{"compound": "NiCo3Si8", "space_group": "Cmmm", "method": "SevenNet-l3i5 (machine-learned potential)", "unit cell volume (Z = 2) [Å³]": 309.0}
{"compound": "InScN2", "space_group": "P3m1", "method": "PET-OMat-S+D3(BJ) (machine-learned potential)", "volume of the unit cell [Å³]": 59.76, "number of atoms in the cell": 4, "volume per atom [Å³]": 14.94}
{"compound": "GaMgAs", "space_group": "C2", "method": "r2SCAN+D3(BJ)-ATM", "unit-cell volume [Å³]": 265.0, "number of formula units Z": 4, "volume per atom [Å³]": 22.08}
{"compound": "Cu2BeBr4", "space_group": "I-42m", "method": "HSE06", "cell volume [Å³]": 347.4, "number of formula units Z": 2}
{"compound": "Ta4AuC2As", "space_group": "P-6m2", "method": "PBEsol", "unit cell volume [Å³]": 113.9, "number of formula units Z": 1}
{"compound": "Ti3InB", "space_group": "Pm-3m", "method": "r²SCAN", "unit cell volume (Z = 1) [Å³]": 80.65}
{"compound": "Pb2PdAgPt4", "space_group": "I4/mmm", "method": "PBEsol", "volume of the conventional unit cell (Z = 2) [Å³]": 272.2}
{"compound": "InAg3I6", "space_group": "C2", "method": "r2SCAN+rVV10", "conventional cell volume (20 atoms) [Å³]": 749.2, "volume per atom [Å³]": 37.46}